Formula	Symmetry	Functional	Result
FeBr2	C2/m	r2SCAN+U+rVV10	hole DOS mass mdh 6.9 m_0; effective density of states at the valence band edge at 300 K 4.5e+20 cm^-3; valence-band separation Ev1 − Ev2 within the VBM spin channel 0.02 eV
YFe₂O₄	No. 12	HSE06 hybrid DFT	hole DOS mass mdh 18 m_0; effective density of states at the valence band edge at 300 K 2e+21 cm^-3
LiHgSBr	Pmma	r2SCAN+rVV10	hole DOS mass mdh 3.7 m_0; effective density of states at the valence band edge at 300 K 1.8e+20 cm^-3; splitting of the top two valence bands 0.00 eV
TlGeBr₂Cl	No. 8	r2SCAN+rVV10	hole DOS mass mdh 0.14 m_0; effective density of states at the valence band edge at 300 K 1.3e+18 cm^-3; splitting of the top two valence bands 2.29 eV
CoZrBr6	C2/c	r2SCAN+U+rVV10	hole DOS mass mdh 11 m_0; effective density of states at the valence band edge at 300 K 8.9e+20 cm^-3; valence-band separation Ev1 − Ev2 within the VBM spin channel 0.00 eV
CuAlTe2	Pm	r2SCAN+rVV10	hole DOS mass mdh 0.90 m_0; effective density of states at the valence band edge at 300 K 2.1e+19 cm^-3; splitting of the top two valence bands 0.04 eV
CaGe₅Br₁₂	No. 12	r2SCAN+rVV10	hole DOS mass mdh 5.1 m_0; effective density of states at the valence band edge at 300 K 2.9e+20 cm^-3; splitting of the top two valence bands 0.00 eV